When orthorhombic NbCoIr2 (Amm2) is calculated with DFT (r2SCAN), the Nb 4d partial density of states at the Fermi level per eV per Nb atom is 0.22, the Co 3d partial density of states at the Fermi level per eV per Co atom is 0.48 and the Ir 5d partial density of states at the Fermi level per eV per Ir atom is 0.35.
We ran DFT (r2SCAN) on monoclinic Pd8Bi2Sb (C2/m) and found that its Pd 4d partial density of states at the Fermi level per eV per Pd atom is 0.30, its Bi 6s partial density of states at the Fermi level per eV per Bi atom is 0.066, its Bi 6p partial density of states at the Fermi level per eV per Bi atom is 0.48, its Sb 5s partial density of states at the Fermi level per eV per Sb atom is 0.16 and its Sb 5p partial density of states at the Fermi level per eV per Sb atom is 0.38.
When Sr2Au3Ga2 (Cmcm) is calculated with DFT (r2SCAN), the Sr 4d partial density of states at the Fermi level per eV per Sr atom is 0.41, the Au 5d partial density of states at the Fermi level per eV per Au atom is 0.057, the Ga 4s partial density of states at the Fermi level per eV per Ga atom is 0.059 and the Ga 4p partial density of states at the Fermi level per eV per Ga atom is 0.43.
When Co4Be3B (P4/mmm) is calculated with DFT (r2SCAN), the Co 3d partial density of states at the Fermi level per eV per Co atom is 0.82 and the B 2p partial density of states at the Fermi level per eV per B atom is 0.073.